Calculated properties

- WMoO6 in P21/c: r2SCAN B/G 0.62, longitudinal acoustic velocity 4.94 km s⁻¹, shear sound velocity 3.53 km s⁻¹, mean sound velocity vm 3.83 km s⁻¹, Debye temp. 486 K, κL,min 1.2 W/(m K)